DFT results

According to HSE, scheelite LuNbO4 (I4_1/a) has a conventional cell volume of 286.4 Å³ and a number of atoms in the cell of 24.
At the MACE-MPA-0 (machine-learned potential) level, TiRuAuPt (Pmmm) shows a conventional cell volume (Z = 1) of 61.64 Å³.
According to HSE, Pb2GeSiTe8 (C2/m) has a cell volume of 829.1 Å³, a number of formula units Z of 2 and a volume per atom of 34.55 Å³.
At the GGA-PBEsol level, Fr2ThI6 (P-3m1) shows a unit cell volume (Z = 1) of 419.8 Å³ and a volume per atom of 46.64 Å³.
According to r²SCAN, V2GeSi3 (P4mm) has a conventional cell volume of 78.18 Å³ and a number of atoms in the cell of 6.
According to r²SCAN, rock-salt CaSe has a conventional cell volume (Z = 4) of 209.9 Å³.
At the MACE-MPA-0+D3(BJ) (machine-learned potential) level, CuSbPCl (P3m1) shows a unit-cell volume of 78.54 Å³ and a number of formula units Z of 1.
According to r²SCAN, Ca3Al2Si3O12 (Ia-3d) has a volume of the conventional unit cell (160 atoms) of 1662 Å³.